## YSn2 (Cmcm)
r2SCAN meta-GGA results
density of states at the Fermi energy: 0.39 per eV per atom

## Hf4SiP (I422, No. 97)
SevenNet-0 (machine-learned potential) results
wavenumber of the lowest-lying optical phonon at the Brillouin zone centre (negative if imaginary): 88.86 cm-1

## BaMg2In (P4/nmm, No. 129)
r2SCAN meta-GGA results
imaginary part of the interband dielectric function at 3 eV: 8.0
imaginary part of the interband dielectric function at 5 eV: 2.4

## beta-gallium monotelluride, nitrogen substitutional on tellurium, Δμ at the growth limit of lowest defect ΔH_f
r2SCAN+rVV10 with HSE06 band edges results
energy of formation for net charge 0 with the electron chemical potential at the VBM: 2.29 eV
energy of formation for net charge -1 with the electron chemical potential at the VBM: 2.32 eV

## Rb2Mo(IO3)6 (R-3, No. 148)
r2SCAN meta-GGA results
remark: has imaginary modes; without LO-TO splitting
highest optical phonon frequency at Γ: 811 cm-1

## Ba3Sb (Pnma, No. 62)
r2SCAN+rVV10 results
net magnetization: 0.0 μB/atom

## MgCdSe2 (P-4m2, No. 115), biaxial ε_∥ = -2.4%, (001) plane
MACE-MPA-0 (machine-learned potential) results
strain energy per atom: 4.542 meV atom⁻¹
half-trace of the in-plane stress tensor (compression negative): -1.082 GPa

## Ni8Sn2Sb(001) surface (Immm, No. 71), slab thickness = 10.9 Å
DFT (PBEsol) results
DOS near E_F (about ±0.2 eV): 0.797 states/eV per atom

## Ta solute in Cu at 450 K
r2SCAN meta-GGA results
ΔG_seg at grain boundaries: -0.616 eV
minimum segregation energy: -0.716 eV
misfit volume ΔV: 7.86 Å3

## BiAsTeSe2 (R3m, No. 160)
r2SCAN+rVV10 results
Pugh's ductility index (B/G): 1.57
longitudinal wave speed c_L: 3.09 km s⁻¹
shear-wave speed c_s: 1.81 km s⁻¹
average sound velocity: 2.01 km s⁻¹
θ_D: 197 K
minimum lattice contribution to the thermal conductivity: 0.41 W/(m K)

## D022 VPt3 (I4/mmm, No. 139), biaxial ε_∥ = +2.4%, (001) plane
optB88-vdW results
DOS near E_F (about ±0.2 eV): 0.934 states/eV per atom
mean carrier speed at the Fermi energy: 2.872 10⁵ m/s
spin polarisation of the electronic states near the Fermi level: 28.74 %
largest single-site spin moment (m_max): 0.497 μB
experiment: unstrained VPt3 (phase not stated): ordered moment 1 μB (for V, 1.7 K, atomically ordered)

## Mg2AuGa2 (C2/m)
r2SCAN meta-GGA results
CIELAB lightness: 86
color coordinate a*: -1
b* coordinate in CIELAB colour space: -3
colour coordinate C* (CIELAB): 3